Simulation summary

[PET-MAD-S 1.6 (machine-learned potential)] Rb2PoCl6 [#225]: longitudinal speed of sound in a polycrystal = 2.688 km/s, transverse speed of sound in a polycrystal = 1.467 km/s, elastic Debye temperature = 155.3 K
[hybrid DFT (HSE06)] EuScZn4 [#47]: longitudinal speed of sound in a polycrystal = 3.820 km/s, transverse speed of sound in a polycrystal = 2.225 km/s, elastic Debye temperature = 270.0 K
[DFT (PBEsol)] Li2RbPSe3S [Cm]: longitudinal speed of sound in a polycrystal = 3.557 km/s, transverse speed of sound in a polycrystal = 1.947 km/s, elastic Debye temperature = 223.2 K
[PET-MAD-S 1.6 (machine-learned potential)] In3AlP2Sb2 [Cm]: longitudinal speed of sound in a polycrystal = 4.300 km/s, transverse speed of sound in a polycrystal = 2.350 km/s, elastic Debye temperature = 255.5 K